Sr3GeO [Pnma]
functional: r2SCAN with spin-orbit coupling
r²SCAN valence-band split-off gap Δso: 0.135 eV
r2SCAN spin splitting at the valence band maximum: 0.000 meV
linear-in-k spin-splitting parameter of the valence band edge from r²SCAN: 0.00 eV Å
Rashba character of the spin texture around the valence band maximum in r²SCAN: 0.00 %
CBM spin splitting (r2SCAN): 0.000 meV